With r²SCAN, we obtain for DyNiB4 (space group I4/mmm) a pressure derivative of the highest mode frequency of 7.6 cm-1/GPa, a Grüneisen parameter of the highest-frequency mode of 1.32, a minimum phonon Gruneisen parameter with a low-frequency cutoff of 50 cm-1 of 0.38 and a K_0 of 198 GPa.

With r²SCAN, we obtain for HfFe6Ge6 (space group No. 191) a pressure derivative of the highest mode frequency of 5.2 cm-1/GPa, a Grüneisen parameter of the highest-frequency mode of 2.26, a minimum phonon Gruneisen parameter with a low-frequency cutoff of 50 cm-1 of 0.7 and a K_0 of 144 GPa.